Calculated properties

r²SCAN+rVV10 run on TiNiGeSb (P4/nmm) finished: cell volume per atom = 16 Å^3/atom
DFT (r2SCAN) run on Cs3CuNiO5 (C2/m) finished: density ρ = 4.25 g/cm3, decomposition energy ΔEd (compound minus competing phases) = 47 meV/atom, cohesive energy (E_coh) = 3.65 eV atom⁻¹
DFT (r2SCAN) run on Pd3AgSn8 (Pm-3m) finished: bulk modulus K = 81 GPa
DFT (r2SCAN) run on Pt2BeAl (P4/mmm) finished: cell volume per atom = 13 Å^3/atom
DFT (PBEsol) run on WSi3C4 (P3m1) finished: bulk modulus K = 230 GPa
PBE+D3(BJ) run on 1T-SnSe2 (P-3m1), sheet, 3-layer slab finished: cleavage energy = 0.4 J/m2
DFT (PBE) run on GeSiO4 (Cc), (001) plane strained biaxially by -2.4% finished: calculated Eg (direct) = 4.388 eV
revPBE run on A15 Nb3Ga, lattice fixed to that of Nb3Sb finished: DOS within ~0.2 eV of EF = 1.659 states/eV per atom
r²SCAN with independent particles and HSE06's gap, at 589 nm run on Li2ZnGeS4 (Pmn21) finished: birefringence Δn at 589 nm for a photon energy below the direct gap = 0.038, real part of the refractive index at 589 nm (provided the direct gap exceeds the photon energy) = 2.24
HSE06@PBE run on zinc-blende BeS finished: calculated E_gap = 4.1 eV; vs experiment: band gap 5.5 eV
DFT (PBEsol) run on Li3P (P6/mmm) finished: hole effective mass mh* harmonically averaged over directions = 0.663 m0
DFT (PBEsol) run on NaSnSi (P4/nmm) finished: lowest zone-center optical phonon frequency (negative if imaginary) = 60.19 cm-1